First-principles data

calcium metatantalate (CaTa2O6) (R3) by DFT (r2SCAN) -> net moment per formula unit 0.00 μB
Sr3CaTa2O9 (P21/c) by DFT (r2SCAN) -> net moment per formula unit 0.00 μB
TiTaN3 (Pcca) by DFT (r2SCAN) -> net moment per formula unit 0.00 μB
MgMn2O3 (P-3m1) by r²SCAN+U -> net moment per formula unit 0.00 μB
Ni2GaGe (Pmm2) by DFT (r2SCAN) -> net moment per formula unit 0.00 μB
LaIrSbO6 (P-31m) by hybrid DFT (HSE06) (remark: another spin order may be lower) -> net moment per formula unit 1.00 μB
LaTh2 (P-3m1) by DFT (r2SCAN) -> net moment per formula unit 0.00 μB
TiNbSn (Cmcm) by DFT (r2SCAN) -> net moment per formula unit 0.00 μB